DFT results

When Sc<sub>6</sub>As<sub>5</sub>Te (space group C2/m) is calculated with PBEsol, the magnetic moment per formula unit is 0.00 μB. When ZrHf<sub>2</sub>Cr<sub>3</sub>N<sub>6</sub> (space group Amm2) is calculated with WC (remark: another spin order may be lower), the magnetic moment is 7.89 μB/formula unit. When ReW<sub>2</sub>TaS<sub>8</sub> (space group Cmcm) is calculated with HSE06+D3, the net moment is 0.00 μB/formula unit. We ran HSE06 on SnCo<sub>2</sub>Nb (space group Fm-3m) and found that its net moment per formula unit is 3.00 μB. We ran r2SCANh on Al<sub>7</sub>InScLa<sub>7</sub>O<sub>24</sub> (space group P1) and found that its total spin moment is 0.00 μB per formula unit. When EuH<sub>2</sub> (space group P4<sub>2</sub>/mnm) is calculated with PBEsol (remark: another spin order may be lower), the total magnetic moment is 7.00 μB per formula unit. When Cr2Fe5 (space group I4/mmm) is calculated with PBEsol (remark: other calculations of this phase find no net moment), the total spin moment is 9.98 μB per formula unit. We ran r2SCAN on Mg<sub>3</sub>Li<sub>2</sub>Si<sub>2</sub> (space group R3m) and found that its magnetic moment is 0.00 μB/formula unit. When NbReO6 (space group R3m) is calculated with HSEsol, the magnetic moment is 0.00 μB/formula unit. We ran r2SCAN on Rb<sub>2</sub>SiF<sub>6</sub> (space group P-3m1) and found that its total magnetic moment per formula unit is 0.00 μB. When Ni<sub>2</sub>BaCs<sub>3</sub>F<sub>9</sub> (space group P-3m1) is calculated with r2SCAN+U, the magnetic moment is 0.00 μB/formula unit. When Tb3Au3Ga8 (space group Immm) is calculated with r2SCAN (remark: 4f moments left out), the magnetic moment is 0.00 μB/formula unit. We ran optB86b-vdW on A-type Ce<sub>2</sub>O<sub>3</sub> and found that its total magnetic moment is 2.0 μB per formula unit. When SrCa2Ni9 (space group R-3m) is calculated with PBEsol, the net magnetic moment is 2.27 μB per formula unit. When KLi2MnBr6 (space group P-1) is calculated with r2SCAN+U+rVV10, the net magnetic moment is 0.00 μB per formula unit. We ran PBEsol on V<sub>2</sub>Mn<sub>3</sub>O<sub>8</sub> (space group P-1) (remark: another spin order may be lower) and found that its total spin moment is 15.00 μB per formula unit. When tetragonal LaOF (space group P4/nmm) is calculated with r2SCAN, the magnetic moment per formula unit is 0.00 μB. When Cu<sub>2</sub>Co<sub>3</sub>Y (space group P6/mmm) is calculated with r2SCAN, the magnetic moment is 0.00 μB per formula unit. We ran r2SCAN+rVV10 on UPb<sub>2</sub>K<sub>3</sub>S<sub>6</sub> (space group C2/m) and found that its magnetic moment is 1.00 μB/formula unit. When Cu<sub>3</sub>Sr<sub>2</sub>O<sub>5</sub> (space group Cmmm) is calculated with r2SCAN, the magnetic moment is 0.00 μB per formula unit. We ran r2SCAN+rVV10 on Zn<sub>15</sub>Ge (space group P-6m2) and found that its total spin moment is 0.00 μB/formula unit. When Al<sub>4</sub>PtNiCo<sub>10</sub> (space group Imm2) is calculated with r2SCAN (remark: another spin order may be lower), the total magnetic moment per formula unit is 15.28 μ_B. When B2 CoSc is calculated with HISS, the magnetic moment per formula unit is 0.35 μB. When Ba<sub>3</sub>O<sub>8</sub> (space group P-1) is calculated with r2SCAN, the net magnetic moment is 0.00 μB/formula unit. We ran r2SCAN+rVV10 on GaKI<sub>2</sub> (space group Cmcm) and found that its total magnetic moment is 0.00 μB per formula unit. We ran r2SCAN on Co4Pd4Pt5 (space group I4/m) (remark: another spin order may be lower) and found that its total spin moment is 12.01 μB/formula unit. We ran r2SCAN+U+rVV10 on orthorhombic KMnO2 (space group Cmcm, #63) and found that its magnetic moment is 0.00 μB per formula unit. When Rh<sub>2</sub>CaB<sub>2</sub>C (space group I4/mmm) is calculated with r2SCAN, the total spin moment is 0.00 μB per formula unit. When MnNiLi<sub>2</sub>O<sub>4</sub> (space group P2/c) is calculated with r2SCAN+U, the total spin moment is 0.00 μB/formula unit. We ran r2SCAN+rVV10 on SnNi<sub>2</sub>Sb (space group Pmma) and found that its total spin moment is 0.00 μB per formula unit. We ran HSE06 on Al<sub>2</sub>WC<sub>2</sub> (space group P-6m2) and found that its total magnetic moment per formula unit is 0.00 μB. When Tl<sub>4</sub>Ni<sub>2</sub>Lu<sub>3</sub> (space group P-6) is calculated with r2SCAN, the total magnetic moment per formula unit is 0.00 μB.